formula, space group, method, remark, result
cerium copper hafnium nitride CeCuHf2N4, "Cmcm, no. 63", PBEsol, -, magnetic moment 0.39 μB/formula unit
iron cobalt oxide FeCo4O5, "P-1, no. 2", r²SCAN, -, magnetic moment per formula unit 0.00 μB
calcium platinum sulfide CaPt3S4, "Pm-3n, no. 223", r²SCAN, -, magnetic moment 0.00 μB/formula unit
La2Mo2O7, Pnnm, r2SCAN+U, -, net moment 0.00 μB/formula unit
V2CP MAX phase, -, PBE, -, magnetic moment 0.00 μB per formula unit
scandium indium telluride Sc3In2Te6, "C2/m, no. 12", r²SCAN, -, magnetic moment 0.00 μB per formula unit
silver iron oxide AgFeO2, "Cmcm, no. 63", r2SCAN+rVV10, -, magnetic moment 0.00 μB/formula unit
barium yttrium chromium oxide Ba2YCr3O8, "P4/mmm, no. 123", r2SCAN+U, -, net magnetic moment 3.40 μB/formula unit
CdMnSi2O6, C2, r2SCAN+U, -, total magnetic moment 0.00 μB/formula unit
Ti4S3O3, "C2, no. 5", PBEsol+SOC, another spin order may be lower, total magnetic moment 0.60 μB/formula unit
La5ON4, I4/m, r2SCAN+rVV10, -, net magnetic moment 0.00 μB per formula unit
Sc-Co-Ni compound Sc6CoNi, "Pmmm, no. 47", BEEF-vdW, -, magnetic moment 0.11 μB per formula unit
Mg2Mn6CN, "P4/mmm, no. 123", r²SCAN, -, net magnetic moment 14.63 μB/formula unit
fct FePt, -, PBE, -, net magnetic moment per f.u. 3.29 μB
rhenium fluoride ReF6, "R-3m, no. 166", r2SCAN+rVV10, -, magnetic moment 0.00 μB per formula unit
Te3Se4, "C2/c, no. 15", r2SCAN+rVV10, -, total spin moment 0.00 μB per formula unit
hafnium nickel germanide HfNi3Ge2, "C2/m, no. 12", r²SCAN, the magnetic order is undecided, total magnetic moment 0.00 μB/formula unit
Sm3WO6(BO3), "P6_3, no. 173", r2SCAN+rVV10, 4f moments left out, magnetic moment per formula unit 0.00 μB
Zr-Fe-Ga compound ZrFe6Ga6, "Immm, no. 71", LDA, -, magnetic moment 9.31 μB per formula unit
V-Bi compound VBi, "Pmma, no. 51", r2SCAN+rVV10, -, net moment per formula unit 0.07 μB
Ba24CuMo7O48, P1, r²SCAN, the magnetic order is undecided, total spin moment 1.00 μB per formula unit
manganese silver zinc nitride Mn6AgZnN2, "P4/mmm, no. 123", PBEsol, another spin order may be lower, total spin moment per formula unit 9.73 μB
barium rhodium silicide BaRh2Si9, "C2/c, no. 15", HSE06, -, net magnetic moment 0.00 μB per formula unit
Y-Au-Al compound YAuAl, "Pnma, no. 62", r²SCAN, -, net magnetisation 0.00 μB per formula unit
barium zinc hydride Ba2ZnH6, "P-3m1, no. 164", r2SCAN+rVV10, -, total magnetic moment per formula unit 0.00 μB
Mg4ZnS5, I4/m, r2SCAN+rVV10, -, total spin moment 0.00 μB/formula unit
gadolinium iron silicide GdFe2Si2, "I4/mmm, no. 139", PBEsol+U, -, total magnetic moment per formula unit 0.00 μB
lithium copper phosphide Li2CuP2, "I-4m2, no. 119", r²SCAN, -, net magnetic moment 0.00 μB per formula unit
B2 RhIn, -, PBE, -, net magnetic moment 0.00 μB per formula unit
niobium molybdenum carbide Nb7Mo2C8, "C2/m, no. 12", r²SCAN, -, total magnetic moment 0.00 μB/formula unit
CrRuFe2P4, Pm, PBEsol, another spin order may be lower, magnetic moment 1.90 μB/formula unit
lanthanum titanium oxide La2TiO5, "Pnma, no. 62", HSEsol, -, net magnetisation 0.00 μB per formula unit